DFT results

CaTi$_2$O$_4$ (No. 98)
functional: r2SCAN
modulus of rigidity (G): 51 GPa
tensile modulus: 136 GPa